DFT results

crystal; symmetry; case; functional; result
Ta5W2; R-3m; -; r2SCAN+rVV10; bulk modulus 234 GPa
Ba2Pd4AuBi3; P-4m2; -; r2SCAN+rVV10; "mean Bader basin volume (Ba) 26.4 Å³; mean Bader basin volume (Pd) 22.5 Å³; mean Bader basin volume (Au) 24.9 Å³; mean Bader basin volume (Bi) 27.5 Å³"
delafossite ScAgO2; -; -; MACE-MPA-0 (machine-learned potential); volume 14.3 Å³ per atom
Na2CdSnS4; I-4; -; HSE; computed band gap 3.07 eV
Ta5W4Pt; P4/mmm; -; r²SCAN; "mean Bader basin volume (Ta) 14.4 Å³; mean Bader basin volume (W) 18.8 Å³; mean Bader basin volume (Pt) 20.7 Å³"
kesterite AgCuZnSnSe4; -; Sb_Sn center; r2SCAN+rVV10 with HSE06 band edges; "unpaired electrons (charge +1) 0.00; unpaired electrons (charge 0) 1"
RbU(BO3)2; R-3; -; HSE; sizes of the largest moments within atomic spheres (U) 0.89 μB
MgBeHg2S4; I-42m; -; HSE; computed smallest direct gap 2.093 eV
Ba3InRhO6; R-3c; p-type conduction; r2SCAN with spin–orbit coupling; "Seebeck coefficient at 900 K (doping 1e+18 per cm³) 814 μV/K; Seebeck coefficient at 900 K (doping 1e+19 per cm³) 616 μV/K; Seebeck coefficient at 900 K (doping 1e+20 per cm³) 417 μV/K; Seebeck coefficient at 900 K (doping 1e+21 per cm³) 217 μV/K"
MoRhP; P-62m; -; r²SCAN; "field gradient Vzz (Mo) -11.8 ×10²¹ V/m²; field gradient's asymmetry (Mo) 0.71; quadrupole coupling size (Mo) 6.29 MHz; highest NQR line (Mo) 1.74 MHz; field gradient Vzz (Rh) -3.41 ×10²¹ V/m²; field gradient's asymmetry (Rh) 0.12"
Zr15GeO32; P1; -; GGA-PBEsol; "density 6.12 g/cm³; energy above competing phases 43 meV/atom"
LiGaP4O12; Pbcn; -; r2SCAN+rVV10; bulk modulus 44 GPa